{"formula": "monoclinic VTi2ZrS8", "sg": "P2/m", "xc": "GGA-PBEsol", "cell volume [Å³]": 220.9, "number of atoms in the cell": 12}
{"formula": "Cd2HgZnS4", "sg": "Cm", "xc": "HSE06", "cell volume [Å³]": 385.8, "number of formula units Z": 2, "volume per atom [Å³]": 24.11}
{"formula": "monoclinic In15Ag16AsSe16S16", "sg": "C2", "xc": "HSEsol", "cell volume [Å³]": 3245, "number of formula units Z": 2, "volume per atom [Å³]": 25.35}
{"formula": "GeC3", "sg": "P-6m2", "xc": "PBE+D3(BJ)+SOC", "cell volume [Å³]": 53.61, "number of atoms in the cell": 4}
{"formula": "Nb5VCoRh", "sg": "Pmm2", "xc": "PET-OMat-S (machine-learned potential)", "cell volume [Å³]": 130.6, "number of atoms in the cell": 8}
{"formula": "C4Cl3CoO4Si", "sg": "R3", "xc": "HSE06+D3(BJ)", "cell volume (hexagonal axes, Z = 3) [Å³]": 749.5}
{"formula": "TmPO4", "sg": "I41/amd", "xc": "vdW-DF2", "cell volume (24 atoms) [Å³]": 293.8}
{"formula": "Sr2Fe2OSe2F2", "sg": "I4/mmm", "xc": "r²SCAN", "cell volume [Å³]": 310.5, "number of atoms in the cell": 18}
{"formula": "cubic CuRe3Ta4", "sg": "Im-3m", "xc": "GGA-PBE", "cell volume [Å³]": 259.5, "number of formula units Z": 2, "volume per atom [Å³]": 16.22}
{"formula": "tetragonal GaAg2BS4", "sg": "I-4", "xc": "PET-OMat-S (machine-learned potential)", "cell volume (16 atoms) [Å³]": 306.4, "volume per atom [Å³]": 19.15}
{"formula": "tetragonal Fe4HfAs2", "sg": "P42/mnm", "xc": "r²SCAN", "cell volume [Å³]": 194.6, "number of atoms in the cell": 14}
{"formula": "tetragonal Li2AgPSe4", "sg": "I-42m", "xc": "PET-MAD-S 1.6+D3(BJ) (machine-learned potential)", "cell volume (16 atoms) [Å³]": 360.5}